Calculated properties

[r2SCAN] PdCo8 in No. 139: total magnetic moment = 15.34 μB per formula unit
[r2SCAN] ZrRu2Si2 in I4/mmm: magnetic moment per formula unit = 0.00 μB
[r2SCAN] Zn3H2Cl4 in No. 5: total magnetic moment per formula unit = 0.00 μB
[r2SCAN] TaOF3 in No. 82: magnetic moment = 0.00 μB/formula unit
[HSE06] Al2NdLaO6 in No. 155 (remark: 4f moments left out): magnetic moment = 0.00 μB per formula unit
[r2SCAN] Pt6HfY in No. 166: net moment per formula unit = 0.00 μB
[r2SCAN] VCaN2 in No. 11: total magnetic moment = 0.00 μB per formula unit
[LDA] AlCo2Mo in No. 225: magnetic moment per formula unit = 1.70 μB
[r²SCAN+rVV10] Na3SmCl6 in R3 (remark: 4f moments left out): net magnetic moment = 0.00 μB per formula unit
[r2SCAN] Ti2Co3Pt3 in R-3m (remark: doubtful; another spin order may be lower): magnetic moment = 2.74 μB/formula unit
[r²SCAN+rVV10] WReS3Te in P3m1 (remark: another spin order may be lower): net magnetic moment = 0.70 μB/formula unit
[r2SCAN] GaAuTi2 in No. 25 (remark: the magnetic order is undecided): magnetic moment = 0.00 μB/formula unit
[r2SCAN] Cu2PtNiSr4 in No. 187: magnetic moment = 0.00 μB/formula unit
[r2SCAN] CoAgSbF6 in No. 102 (remark: another spin order may be lower): total magnetic moment = 3.01 μB per formula unit
[vdW-DF-cx] WCl4 in No. 12: magnetic moment = 0.00 μB per formula unit
[r2SCAN] In2MgY3 in No. 65: magnetic moment = 0.00 μB/formula unit